DFT results

- SrSbS3 (Cc, No. 9): HSE06 hybrid DFT calculated bandgap 2.40 eV
- FeBaSiO4 (P21, No. 4): r2SCAN+U calculated density 4.45 g/cm³, decomposition energy (negative if stable) 23 meV atom⁻¹
- magnesium titanium vanadium oxide MgTiVO4 (P4122, No. 91): r2SCAN meta-GGA calculated bandgap 0.76 eV
- lanthanum bismuth aluminum oxide LaBiAl2O6 (R32, No. 155), -1.5% biaxial strain in the (0001) plane: DFT (PBE) electron band mass 0.33 m₀